{"formula": "tetragonal AlW₃", "sg": "P4/nmm, tetragonal", "xc": "r2SCAN meta-GGA", "magnetic moment [μB per formula unit]": 0.00}
{"formula": "rhombohedral BiHfMg₂O₆", "sg": "R3, rhombohedral", "xc": "r2SCAN meta-GGA", "magnetic moment per formula unit [μB]": 1.0}